DFT results

When the point defect Na_{Sr} in SrAg2AlSb (I4mm, No. 107) (1 out of 5) is calculated with PBEsol (remark: doubtful: it includes the strain energy of another functional's geometry), the substitution energy E_sub is 2.02 eV. When the (010) surface of ZrGaSb (Cmcm) is calculated with r2SCAN, the electron work function is 4.45 eV.